First-principles data

crystal; space group; functional; result
PtMg₂BaSi; I4mm, no. 107; r2SCAN; "formation energy relative to the convex hull 92 meV/atom; atomisation energy per atom 3.78 eV/atom; density of states at the Fermi level 0.40 per eV per atom; unrenormalised electronic heat capacity coefficient 4.65 mJ/(mol K²); mass per unit volume 5.79 g/cm^3; SOC-corrected formation energy -0.604 eV/atom"
NbCoNi4; F-43m; PBEsol+DMFT; Sommerfeld constant 127.50 mJ/(mol K²)
pyrite-type magnesium ditelluride (MgTe2); Pa3̄, no. 205; r2SCAN+rVV10; "constant-volume heat capacity (Cv, 50 K) 31.2 J/(mol K); constant-volume heat capacity (Cv, 100 K) 54.3 J/(mol K); constant-volume heat capacity (Cv, 200 K) 68.1 J/(mol K); constant-volume heat capacity (Cv, 298 K) 71.7 J/(mol K); constant-volume heat capacity (Cv, 600 K) 74.1 J/(mol K); constant-volume heat capacity (Cv, 1000 K) 74.4 J/(mol K)"
KPdIrO6; P312; r2SCAN; "formation energy relative to the convex hull 95 meV/atom; atomisation energy per atom 4.00 eV/atom; density of states at the Fermi level 0.37 per eV per atom; unrenormalised electronic heat capacity coefficient 7.83 mJ/(mol K²); mass per unit volume 5.21 g/cm^3; SOC-corrected formation energy -0.776 eV/atom"